With DFT-PBEsol, we obtain for MgAuP (P63/mmc, hexagonal) a lowest zone-centre optic mode frequency (negative when imaginary) of -105.5 cm⁻¹.